First-principles data

When hole transport in CaSiTeO<sub>6</sub> in P312 is calculated with r2SCAN + spin-orbit coupling (remark: The holes are so heavy that they may hop rather than move in bands, which the calculation assumes), the highest power factor normalised by the relaxation time at room temperature is 20 ×10¹⁰ W/(m K² s), the highest power factor normalised by the relaxation time at 600 K is 23 ×10¹⁰ W/(m K² s) and the highest power factor normalised by the relaxation time at 900 K is 23 ×10¹⁰ W/(m K² s).

We ran r2SCAN+rVV10 on Ba2Ni in P63mc and found that its enthalpy of formation is 0.11 eV/atom.

When YZrPt<sub>6</sub> intermetallic in P4/mmm is calculated with DFT-r2SCAN, the maximum ρλ over the transport axes is 20.7 ×10⁻¹⁶ Ω m².

When HfNiTeO<sub>6</sub> in P-31c is calculated with r2SCAN+U, the VB1–VB2 splitting in the spin channel of the VBM is 0.08 eV.

We ran HSE06 + spin-orbit coupling on hole transport in Au<sub>2</sub>CaGeSe<sub>4</sub> in I222 and found that its Seebeck coefficient (1e+18 cm⁻³ doping, 300 K) is 438 uV/K, its Seebeck coefficient (1e+19 cm⁻³ doping, 300 K) is 244 uV/K, its Seebeck coefficient (1e+20 cm⁻³ doping, 300 K) is 83 uV/K and its Seebeck coefficient (1e+21 cm⁻³ doping, 300 K) is 16 uV/K.

When F vacancy in Ca2BiF in P21/c is calculated with r2SCAN+rVV10 with HSE06 band edges, the zero-phonon line energy E<sub>ZPL</sub> for capture of an electron by the defect with charge +1 is 1.05 eV, the structural relaxation energy after a defect of charge +1 captures an electron is 0.44 eV, the average vibrational quantum for electron capture by a centre of charge +1 is 24 meV, the lower bound on the Huang–Rhys factor S for electron capture in charge state +1 is 18.4, the classical energy barrier to non-radiative electron capture by the defect in charge state +1 is 0.21 eV and the emission maximum assuming radiative electron capture by a center of charge +1 is 0.61 eV.

When La6C2SnSb in Fm-3m is calculated with WC, the atomic volume is 27.5 Å3/atom.

When n-type carriers in BaGeS<sub>2</sub> in P2<sub>1</sub>/c is calculated with r2SCAN + spin-orbit coupling, the Seebeck coefficient (1e+18 cm⁻³ doping, 300 K) is -542 uV/K, the Seebeck coefficient (1e+19 cm⁻³ doping, 300 K) is -346 uV/K, the Seebeck coefficient (1e+20 cm⁻³ doping, 300 K) is -168 uV/K and the Seebeck coefficient (1e+21 cm⁻³ doping, 300 K) is -67 uV/K.